Computed values

r2SCAN+rVV10 predicts that CsTcHCl$_{6}$ in Cm has a separation of the two highest valence bands in the VBM spin channel of 0.16 eV.
r2SCAN+rVV10 gives Rb$_{2}$GdScS$_{4}$ in P$\bar{3}$m1 a separation of the two highest valence bands in the VBM spin channel of 0.00 eV.
r2SCAN meta-GGA predicts that gadolinium oxide fluoride in R$\bar{3}$m has a separation of the two highest valence bands in the VBM spin channel of 0.21 eV.
r2SCAN+rVV10 predicts that Cu2(NO3)4·5H2O in C2/c has a separation of the two highest valence bands in the VBM spin channel of 0.00 eV.
r2SCAN meta-GGA predicts that Ag$_{2}$ZnAuF$_{6}$ in P$\bar{1}$ has a separation of the two highest valence bands in the VBM spin channel of 0.03 eV.
r2SCAN+U gives Ba$_{3}$V$_{2}$O$_{7}$ in I4/mmm a separation of the two highest valence bands in the VBM spin channel of 0.01 eV.
r2SCAN+rVV10 predicts that Rb$_{2}$Cu$_{2}$PuSe$_{4}$ in C2/m has a separation of the two highest valence bands in the VBM spin channel of 0.05 eV.
r2SCAN meta-GGA predicts that Ca4GdO(BO3)3 in Cm has a separation of the two highest valence bands in the VBM spin channel of 0.01 eV.
r2SCAN meta-GGA predicts that Cu$_{6}$OF$_{11}$ in P1 has a separation of the two highest valence bands in the VBM spin channel of 0.02 eV.
r2SCAN+rVV10 gives PuO$_{2}$(O$_{2}$)·4H$_{2}$O in C2/c a separation of the two highest valence bands in the VBM spin channel of 0.00 eV and a ΔE to VB top of opposite spin of 0.08 eV.
r2SCAN+rVV10 gives K$_{3}$Y$_{2}$NpS$_{6}$ in C2/m a separation of the two highest valence bands in the VBM spin channel of 0.01 eV.
r2SCAN+U gives Co2ThPaO8 in I-4m2 a separation of the two highest valence bands in the VBM spin channel of 0.13 eV.